r2SCAN gives Mg3Ag4In intermetallic (R-3m, #166) a plasma frequency ωp of 7.62 eV, a r.m.s. Fermi speed of 13.2 ×10⁵ m/s, a bulk resistivity × electron mean free path of 11.5 ×10⁻¹⁶ Ω m², a smallest intraband plasma frequency of 7.31 eV, a plasma frequency along the direction where it is highest of 7.77 eV and a resistivity scaling figure of merit ρλ for the best axis of 10.9 ×10⁻¹⁶ Ω m².
r2SCAN predicts that the lanthanum platinum copper germanide LaPtCuGe2 (P4/nmm, #129) has a plasma frequency ωp of 5.07 eV, a r.m.s. Fermi speed of 7.02 ×10⁵ m/s, a bulk resistivity × electron mean free path of 14.3 ×10⁻¹⁶ Ω m², a smallest intraband plasma frequency of 3.92 eV, a plasma frequency along the direction where it is highest of 5.55 eV and a resistivity scaling figure of merit ρλ for the best axis of 12.1 ×10⁻¹⁶ Ω m².
r2SCAN gives Hf4GeN2 (Cmcm, #63) a plasma frequency ωp of 3.12 eV, a r.m.s. Fermi speed of 3.85 ×10⁵ m/s, a bulk resistivity × electron mean free path of 21.3 ×10⁻¹⁶ Ω m², a smallest intraband plasma frequency of 2.48 eV, a plasma frequency along the direction where it is highest of 3.86 eV and a resistivity scaling figure of merit ρλ for the best axis of 14.7 ×10⁻¹⁶ Ω m².
r2SCAN predicts that Ru5Pt intermetallic (Amm2, #38) has a plasma frequency ωp of 6.07 eV, a r.m.s. Fermi speed of 5.16 ×10⁵ m/s, a bulk resistivity × electron mean free path of 7.41 ×10⁻¹⁶ Ω m², a smallest intraband plasma frequency of 4.80 eV, a plasma frequency along the direction where it is highest of 7.19 eV and a resistivity scaling figure of merit ρλ for the best axis of 5.50 ×10⁻¹⁶ Ω m².